Computed values

compound, symmetry, theory, result
AgTl3I5, No. 190, r2SCAN+rVV10, unit cell volume (Z = 4) 1248 Å³
Fe5MnGe2, No. 139, r2SCAN meta-GGA, unit cell volume (16 atoms) 195.5 Å³; volume per atom 12.22 Å³
Cr2VGeB4, No. 47, r2SCAN meta-GGA, unit cell volume 70.00 Å³; number of formula units Z 1; volume per atom 8.750 Å³
Cu2O, P43212, SevenNet-0 (machine-learned potential), unit cell volume 152.7 Å³; number of atoms in the cell 12
defect chalcopyrite ZnGa2Se4, I-4, r2SCAN meta-GGA, unit cell volume (14 atoms) 338.8 Å³
Tc2LiRb2O8, No. 5, r2SCAN meta-GGA, unit cell volume 449.8 Å³; number of formula units Z 2
scheelite NbLaO4, -, GGA-PBEsol, unit cell volume (Z = 4) 332.2 Å³
IrHf2Ge, No. 59, GGA-PBE, unit cell volume 148.8 Å³; number of atoms in the cell 8; volume per atom 18.60 Å³
Heusler SnNi2V, -, DFT-LDA, unit cell volume 206.1 Å³; number of formula units Z 4
Ta2La2SrN6, No. 139, r2SCAN meta-GGA, unit cell volume (Z = 2) 338.8 Å³
AlMnBa2N3, No. 4, r2SCAN meta-GGA, unit cell volume 258.9 Å³; number of atoms in the cell 14
AuMgB4, No. 191, DFT-LDA, unit cell volume (Z = 1) 57.38 Å³
ThSbTe, No. 129, r2SCAN meta-GGA, unit cell volume (Z = 2) 181.6 Å³; volume per atom 30.27 Å³
GaAlSb2, P3m1, r2SCAN meta-GGA, unit cell volume 116.4 Å³; number of formula units Z 1
InZn2LaAs, No. 129, GGA-PBEsol, unit cell volume 212.3 Å³; number of formula units Z 2
HgSr2B2O6, No. 166, r2SCAN meta-GGA, "unit cell volume (hexagonal axes, 33 atoms) 434.1 Å³"
GaIn3SeS5, No. 156, r2SCAN meta-GGA, unit cell volume 236.5 Å³; number of atoms in the cell 10
Zn2Al, C2/c, PET-OMAD-S (machine-learned potential), unit cell volume 182.9 Å³; number of formula units Z 4
Sc2CuZn3, R-3m, PET-OMat-S (machine-learned potential), "unit cell volume (hexagonal axes, 18 atoms) 298.6 Å³"
Mo2Ti3, No. 166, EAM (force field), "unit cell volume (hexagonal axes, Z = 3) 252.1 Å³"
TaVCSi, No. 160, r2SCAN meta-GGA, "unit cell volume (hexagonal axes, 12 atoms) 153.9 Å³"
ZnMgO2, No. 160, LAK, unit cell volume (hexagonal axes) 145.3 Å³; number of formula units Z 3; volume per atom 12.11 Å³
Ge5Si4C3, No. 8, MACE-MPA-0 (machine-learned potential), unit cell volume (24 atoms) 381.6 Å³
KCs2SbBr6, No. 14, r2SCAN+rVV10, unit cell volume (Z = 2) 776.6 Å³
SrLiSb, No. 62, r2SCAN meta-GGA, unit cell volume (Z = 4) 330.6 Å³
Ni2PdZrSi4, No. 6, SevenNet-l3i5 (machine-learned potential), unit cell volume 113.2 Å³; number of formula units Z 1; volume per atom 14.15 Å³
Al9Pd4O16, No. 164, r2SCAN meta-GGA, unit cell volume 286.5 Å³; number of formula units Z 1
Pd2CuAl3, P4/mmm, optB88-vdW, unit cell volume (Z = 1) 84.81 Å³
Zn4CoY, No. 216, r2SCAN meta-GGA, unit cell volume (Z = 4) 364.9 Å³
SbAlAs2, P3m1, GGA-PBE, unit cell volume (4 atoms) 109.3 Å³; volume per atom 27.34 Å³
VAg3Te4, No. 215, DFT-LDA, unit cell volume (Z = 1) 234.8 Å³
Hf2CSe MAX phase, -, r2SCAN meta-GGA, unit cell volume 126.8 Å³; number of atoms in the cell 8; volume per atom 15.85 Å³